Simulation summary

Rb3CeF7 (Cm) was studied in DFT (r2SCAN), where its mean Bader basin volume (Rb) equals 26.2 Å³, its mean Bader basin volume (Ce) equals 15.4 Å³ and its mean Bader basin volume (F) equals 17.2 Å³.
Within r2SCAN with HSE06 band edges, an aluminum dopant on a magnesium site in MgBeS2 (I-42d) (remark: further charges may be stable) is found to have a unpaired electrons (charge +1) of 0.00 and a unpaired electrons (charge 0) of 1.
The (100) surface of Sc2CuGa2 (P4/mbm) (6.4 Å film) was studied in hybrid DFT (HSE06), where its work function equals 3.38 eV.
Y6In3O2 (I4/mmm) (+2.4% biaxial strain in the (001) plane) was studied in MACE-MPA-0 (machine-learned potential), where its energy relative to the unstrained cell equals 9.952 meV/atom and its mean in-plane stress, positive in tension equals 2.622 GPa.
Within DFT (r2SCAN), orthorhombic CoTe2(120) (Pnnm) is found to have a work function of 4.88 eV.
Within DFT (r2SCAN), the 119Sn nuclear gamma resonance (NGR) spectrum of Ba2ScPt4Sn3 (P-4m2) is found to have a mean isomer shift against CaSnO3 or SnO2 of 1.70 mm/s.
Within r2SCAN+rVV10, La4SnTe2S (Imma) is found to have a mean interband ε2 from 800 to 2500 nm of 8.4.
Within DFT (r2SCAN), Cr3Mn3Ni16Si7(10-11) (R3m) is found to have a surface energy of 2.07 J/m2.
FeZrF7 (P2_1) was studied in r2SCAN+U+rVV10, where its calculated least direct gap equals 3.75 eV.
Within DFT (r2SCAN), YAgSSe (Cmm2) (+1.5% uniaxial strain along [010]) (remark: doubtful) is found to have a static dielectric constant of 17.9.
Within hybrid DFT (HSE06), a calcium vacancy defect in dolomite CaMg(CO3)2 (R-3) is found to have a transition level above valence band (0/-1) of 1.15 eV, a transition level below conduction band (0/-1) of 6.06 eV, a transition level above valence band (-1/-2) of 1.57 eV and a transition level below conduction band (-1/-2) of 5.64 eV.
Within r2SCAN with HSE06 band edges, In on Cd's site in Cu4CdZnSn2S8 (P-42m) is found to have a transition level above valence band (+1/0) of 1.12 eV and a transition level below conduction band (+1/0) of 0.01 eV.
Ba3Pt3Ga8 (Immm) was studied in DFT (r2SCAN), where its shear modulus equals 31.7 GPa, its Young's modulus equals 80.6 GPa, its Poisson ratio equals 0.27, its density equals 8.12 g/cm³, its hydrostatic bulk modulus equals 56.0 GPa and its universal anisotropy index equals 0.44.
Within vdW-DF2, KTaAs2 (I-42d) is found to have a formation energy of -0.36 eV/atom.
Within DFT (r2SCAN), Ni2RhSb6 (P-31m) is found to have an absorption of a small sphere in water (400 to 700 nm) of 8.4 μm²/μm³ and an absorption of a small sphere in water (700 to 1350 nm) of 2.5 μm²/μm³.
amorphous Sn0.56In0.2Si0.15Ga0.09Ox was studied in r2SCAN+rVV10 (remark: a learned potential made the glass), where its harmonic heat capacity (100 K) equals 0.166 J/(g K), its harmonic heat capacity (150 K) equals 0.248 J/(g K), its harmonic heat capacity (200 K) equals 0.314 J/(g K), its harmonic heat capacity (250 K) equals 0.364 J/(g K), its harmonic heat capacity (300 K) equals 0.401 J/(g K) and its harmonic heat capacity (400 K) equals 0.451 J/(g K).